Calculated properties

Within r2SCAN+rVV10, Ti2AlC(0001) (P63/mmc)/ZrSiS(001) (P4/nmm) is found to have a work per unit area to separate the interface into two free surfaces of 3.00 J/m2, a minimum interfacial distance of 2.33 angstrom and a contact potential of -0.02 eV.
Within r²SCAN, natrochalcite-type RbCu2H3Se2O10 is found to have a b-axis electron effective mass of 20 m_e, an electron effective mass perpendicular to the bc plane of 22 m_e and an electron effective mass me* along the c direction of 37 m_e.
A missing lanthanum atom in Ba2LaTaO6 (space group P21/c, no. 14) was studied in r2SCAN with HSE06 band edges (remark: further charges may be stable), where its (3+/2+) defect level above the top of the valence band equals 1.10 eV, its (3+/2+) defect level below the bottom of the conduction band equals 4.00 eV, its (2+/3−) defect level above the top of the valence band equals 1.29 eV and its (2+/3−) defect level below the bottom of the conduction band equals 3.80 eV.
LaHBr2 (space group P63/mmc, no. 194) was studied in r2SCAN+rVV10, where its absolute value of the nuclear quadrupole coupling constant of hydrogen equals 0.027 MHz, its highest NQR transition frequency for H equals 0.020 MHz, its zz component of the Br electric-field-gradient tensor in its principal axis system equals 1.90 ×10²¹ V/m², its Br quadrupolar asymmetry parameter ηQ equals 0.00, its absolute value of the nuclear quadrupole coupling constant of bromine equals 14.2 MHz and its highest NQR transition frequency for Br equals 7.08 MHz.
Nb5Ni (space group P4/mmm, no. 123) was studied in GGA-PBEsol, where its wavenumber of the lowest-lying optical phonon at the Brillouin zone centre (negative if imaginary) equals 69.37 1/cm.
Mg2Al2Te2S3 (space group P-3m1, no. 164) was studied in r2SCAN and r2SCAN+rVV10, where its highest polar LO phonon frequency equals 570 1/cm.
Mg5In3 (space group Cmmm) was studied in r²SCAN, where its density of states at the Fermi energy equals 0.37 per eV per atom.
HfI2Br (space group C2/m, no. 12) (gap: HSE06, wavelength: 589, thickness: 500) was studied in r2SCAN with independent particles and HSE06's gap, where absorption reaches 1 per μm (remark: by direct transitions alone, 0.26 eV above the indirect gap), where its threshold energy hν for an absorption coefficient of 1 per micron equals 1.26 eV.